{"formula": "K2Nb3Br9", "sg": "C2/m", "xc": "r2SCAN+rVV10", "average atomic basin volume of potassium from Bader analysis [Å^3]": 22.3, "average atomic basin volume of niobium from Bader analysis [Å^3]": 14.8, "average atomic basin volume of bromine from Bader analysis [Å^3]": 34.9}
{"formula": "calcium rhodium copper nitride (Ca₂RhCuN)", "sg": "P4/mmm", "xc": "DFT (r2SCAN)", "formation energy per atom [eV/atom]": -0.5}
{"formula": "copper gold oxide (Cu₂AuO₃)", "sg": "C2", "xc": "DFT (r2SCAN)", "total magnetic moment per atom [μ_B/atom]": 0.0}
{"formula": "Ca₂HgO₂Cl₂", "sg": "C2/m", "xc": "MS2", "electron effective mass m* [m0]": 0.66}
{"formula": "thallium indium tantalum sulfide (Tl₂InTaS₅)", "sg": "P1̄", "xc": "DFT (r2SCAN)", "density [g/cc]": 5.34, "signed distance to the hull of all other phases (positive above) [meV per atom]": 54, "cohesive energy (E_coh) [eV/atom]": 4.05}
{"formula": "Ba4CaF10", "sg": "I4/m", "case": "holes", "xc": "HSE06 with spin–orbit coupling", "remark": "The holes are so heavy that they may hop rather than move in bands, which the calculation assumes", "S (600 K, doping 1e+18 cm⁻³) [uV/K]": 873, "S (600 K, doping 1e+19 cm⁻³) [uV/K]": 675, "S (600 K, doping 1e+20 cm⁻³) [uV/K]": 476, "S (600 K, doping 1e+21 cm⁻³) [uV/K]": 278}
{"formula": "(012)-oriented orthorhombic perovskite CaMnO₃ surface", "xc": "r2SCAN+U", "surface energy [J/m2]": 1.6}
{"formula": "Bi₂Si₂O₇", "sg": "C2/m", "xc": "DFT (r2SCAN)", "remark": "elastically unstable", "density [g/cc]": 6.38}
{"formula": "Cs2Sb", "sg": "Pnma", "case": "on the r2SCAN+rVV10 structure", "xc": "DD-r2SCANH with spin-orbit coupling", "computed band-gap energy [eV]": 1.2}
{"formula": "rubidium uranium vanadium sulfide (Rb₂U₂VS₆)", "sg": "C2/m", "xc": "r2SCAN+rVV10", "formation energy per atom [eV/atom]": -1.7}
{"formula": "Y-Pd-In compound Y₅PdIn₄", "sg": "P4/mmm", "xc": "DFT (r2SCAN)", "shear modulus [GPa]": 28.6, "tensile modulus [GPa]": 75.1, "lateral contraction ratio ν": 0.31, "density [g/cc]": 6.59, "bulk modulus [GPa]": 66.7, "elastic anisotropy (universal index)": 1.4}
{"formula": "protactinium bromide (PaBr₃)", "sg": "P1̄", "xc": "r2SCAN+rVV10", "local magnetic moment on Pa [μ_B]": 1.43}
{"formula": "Na2CaNbF8", "sg": "I-4m2", "xc": "hybrid DFT (HSE06)", "computed band-gap energy [eV]": 2.1}
{"formula": "PuO₂(IO₃)₂", "sg": "P2₁/c", "xc": "r2SCAN+rVV10", "distance between the nearest plutonium and oxygen atoms [Å]": 1.75, "distance between the nearest iodine and oxygen atoms [Å]": 1.80}
{"formula": "TiCoCu", "sg": "I4mm", "xc": "TPSS", "average DOS within approximately ±0.2 eV of the Fermi level [states/eV per atom]": 0.816, "average Fermi velocity [10⁵ m/s]": 1.883, "highest spin magnetic moment among all atomic sites [μ_B]": 0.001}
{"formula": "Ti4TaWAl6", "sg": "C2/m", "xc": "r2SCAN-L", "average DOS within approximately ±0.4 eV of the Fermi level [states/eV per atom]": 0.659}